First-principles data

[r2SCAN] defect chalcopyrite mercury thiogallate in I-4: volume of the unit cell = 320.5 Å³, number of atoms in the cell = 14
[rSCAN] tetragonal Mo4Al3 in I4/mmm: volume of the unit cell (Z = 2) = 214.2 Å³
[vdW-DF-cx] rhombohedral lithium hexafluoroarsenate (LiAsF6) in R-3: volume of the unit cell (hexagonal axes) = 288.9 Å³, number of formula units Z = 3
[r2SCAN] LiZr4O4N2 in P2/m: volume of the unit cell (Z = 1) = 136.1 Å³, volume per atom = 12.37 Å³
[PBEsol] Ti2TaVSi4 in Pmmm: volume of the unit cell = 112.6 Å³, number of formula units Z = 1
[HISS] rhombohedral LiRuAs2O6 in R3 (remark: not the ground state; doubtful): volume of the unit cell (hexagonal axes, Z = 3) = 399.4 Å³
[r²SCAN+rVV10] monoclinic BiAuSc2O6 in C2/m: volume of the unit cell (40 atoms) = 523.6 Å³
[PBEsol] hexagonal PtCu6Ga in P-6m2: volume of the unit cell (8 atoms) = 97.92 Å³
[PBE] rhombohedral ordered AlAs0.75Sb0.25 in R3m: volume of the unit cell (hexagonal axes) = 603.5 Å³, number of atoms in the cell = 24
[revPBE] monoclinic calcium metavanadate (CaV2O6) in C2/m (remark: it relaxed far from the starting structure): volume of the unit cell = 290.9 Å³, number of formula units Z = 2
[TM] tetragonal RuAl3 in P4_2/mnm: volume of the unit cell = 272.9 Å³, number of atoms in the cell = 16, volume per atom = 17.06 Å³
[PBE+U] monoclinic Y2CoTiO6 in P2_1/c: volume of the unit cell = 231.8 Å³, number of formula units Z = 2, volume per atom = 11.59 Å³
[r2SCAN] tetragonal Mo2NiC2 in I4/mmm: volume of the unit cell = 108.9 Å³, number of atoms in the cell = 10
[r2SCAN] trigonal CaMg2Sb2 in P-3m1: volume of the unit cell = 142.6 Å³, number of atoms in the cell = 5
[PBE] trigonal lead metaantimonate (PbSb2O6) in P-31m: volume of the unit cell (Z = 1) = 138.0 Å³
[r2SCAN] hexagonal MoAl5 in P6_322: volume of the unit cell = 181.6 Å³, number of atoms in the cell = 12